Calculated properties

Crystal & Space group & Theory & Result \\
\hline
BaHfO2F2 & R3m & PET-OMAD-S (machine-learned potential) & volume of the conventional unit cell (hexagonal axes) 257.4 Å³; number of atoms in the cell 18 \\
CrO$_{48}$Ti$_{23}$ & P1 & r2SCAN+U & volume of the conventional unit cell (Z = 1) 858.2 Å³ \\
F$_6$NaRbZr & P312 & r2SCAN & volume of the conventional unit cell 171.5 Å³; number of formula units Z 1 \\
InS$_2$Sc & P$\bar{3}$m1 & PBEsol & volume of the conventional unit cell (4 atoms) 87.67 Å³ \\
CaGeO3 & C2/c & r2SCAN & volume of the conventional unit cell (60 atoms) 848.4 Å³ \\
GaInSb$_2$Se$_2$Te$_4$ & Pm & r2SCAN+D3(BJ) & volume of the conventional unit cell 290.3 Å³; number of atoms in the cell 10 \\
C40 TaSi2 & P6222 & SevenNet-0 (machine-learned potential) & volume of the conventional unit cell (Z = 3) 132.1 Å³; volume per atom 14.68 Å³ \\
Ba$_3$O$_4$Sr & Amm2 & PBEsol & volume of the conventional unit cell (16 atoms) 405.1 Å³; volume per atom 25.32 Å³ \\